Calculated properties

compound & space group & theory & ε2 at 3 eV excluding the intraband (Drude) term & ε2 at 5 eV excluding the intraband (Drude) term \\
\hline
CuPd2Y & I4/mmm & r2SCAN meta-GGA & 15 & 7.3 \\
Ca3Pd2Ag & P4/mmm & r2SCAN meta-GGA & 3.9 & 3.8 \\